Computed values

NaOTl (space group Pmmn) by r2SCAN+SOC -> E_g (r2SCAN+SOC) 0.71 eV
C9H10N4S2 (space group P-1) by r2SCAN+SOC -> E_g (r2SCAN+SOC) 3.39 eV
BaS4SrTi (space group P21/m) by r2SCAN+SOC -> E_g (r2SCAN+SOC) 2.51 eV
B2CaS4 (space group Cc) by r2SCAN+SOC -> E_g (r2SCAN+SOC) 2.90 eV
AgBaSe2TeY (space group Cmcm) by r2SCAN+SOC -> E_g (r2SCAN+SOC) 1.18 eV
PbGaSbO6 (space group P-31c) by r2SCAN+SOC -> E_g (r2SCAN+SOC) 0.47 eV
F3LiNa2 (space group Immm) by r2SCAN+SOC -> E_g (r2SCAN+SOC) 7.75 eV
NaRbS3Ti (space group Cmcm) by r2SCAN+SOC -> E_g (r2SCAN+SOC) 1.54 eV